NaBi2FeO6 (space group R3) by HSE06 hybrid DFT => maximum magnitude of the atomic-sphere moment μ(Fe) 4.01 Bohr magnetons, maximum magnitude of the atomic-sphere moment μ(O) 0.11 Bohr magnetons